First-principles data

formula, symmetry, functional, energy above hull [meV/atom], cohesive energy [eV/atom], states at Fermi level [per eV per atom], unenhanced Sommerfeld coefficient [mJ/(mol K²)], density [g/cm³]
Zr3MnRh2, "P4/mmm, No. 123", r²SCAN, 59, 5.76, 0.72, 10.14, 8.22
ScPdGa5, "P4/mmm, No. 123", r²SCAN, 0.0, 3.68, 0.32, 5.25, 6.91